Simulation summary

Compound, Symmetry, System, Functional, Result
Y2InGe2, P4/mbm, -, PBE, volume 23.2 Å³/atom
monoclinic KYGeS4, No. 4, -, r2SCAN+rVV10, density 3.14 g/cm³; energy above competing phases -22 meV/atom; cohesive energy 4.56 eV/atom
trigonal ordered Ge0.25Si0.75, No. 156, -0.8% biaxial strain in the (0001) plane, PBEsol, volume 20.5 Å³/atom
monoclinic Rb2Ti6O13, No. 12, -, "r2SCAN, on the structure from r2SCAN", electronic permittivity in r2SCAN 3.71
tetragonal Mn2NiIr, No. 123, -, r²SCAN, computed band gap 0.00 eV
Ni4Be3, P4/mmm, -, r²SCAN, density 6.63 g/cm³; energy above competing phases 136 meV/atom; cohesive energy 4.55 eV/atom; states at Fermi level 0.39 per eV per atom
orthorhombic CsGeCl3, No. 40, -, HSEsol, energy of formation -1.43 eV/atom
α-Pt2Si, -, +3.38% shear strain between [100] and [001], RPBE, density of states within about 0.2 eV of the Fermi level 0.258 states/eV per atom; mean Fermi velocity 10.29 10⁵ m/s; energy relative to the unstrained cell 3.206 meV/atom; shear stress 1.860 GPa